First-principles data

PBEsol+DMFT predicts that Si1 Ti5 (R32, rhombohedral) (at 2.5 GPa) has a Sommerfeld coefficient of 13.740 mJ/(mol K²).
PBEsol+DMFT predicts that Cu1 Ni1 (P-3m1, trigonal) (4 + 4 superlattice) has a Sommerfeld coefficient of 21.78 mJ/(mol K²).
PBEsol+DMFT gives Ti1 W3 (Immm, orthorhombic) a Sommerfeld coefficient of 7.724 mJ/(mol K²).
PBEsol+DMFT predicts that the (001) surface of Ba2CuO4 (I4/mmm) (19.1 Å film) has a Sommerfeld coefficient of 2.457 mJ/(mol K²).
PBEsol+DMFT predicts that Hf1 Ru1 Sc1 (Pmmm, orthorhombic) has a Sommerfeld coefficient of 5.205 mJ/(mol K²).
PBEsol+DMFT gives Al3 Fe3 Pt2 Ru1 Ti3 (Imm2, orthorhombic) a Sommerfeld coefficient of 21.23 mJ/(mol K²).
PBEsol+DMFT predicts that Hf1 N4 Ti1 V2 (R3m, rhombohedral) has a Sommerfeld coefficient of 21.080 mJ/(mol K²).
PBEsol+DMFT gives an atomically thin sheet of Hf2 S4 Se2 V1 (C2/m, monoclinic) (2 layers) a Sommerfeld coefficient of 41.148 mJ/(mol K²).